Compound & Symmetry & System & Theory & Remark & Result \\
\hline
orthorhombic Ca$_2$ScFe$_2$Si$_3$ & Cmcm & double counting: fixed, kelvin: 600 & PBEsol+DMFT at 600 K with a fixed double counting & - & minimum of the magnetic-ion character at the VBM and at the CBM (DMFT, 0 if gapless or if the gap is set by a wide band) 0.0 % \\
LiNdTi2O6 & Pmc21 & - & GGA-PBEsol & - & ΔE$_f$ -3.13 eV/atom \\
trigonal NiGa$_2$ & P$\bar{3}$m1 & on the lattice of NiAl2 & GGA-PBEsol & doubtful & average Fermi velocity 6.293 10⁵ m/s \\
NaZnP & P63/mmc & - & r²SCAN & - & heavier-carrier mean m* 0.44 m0 \\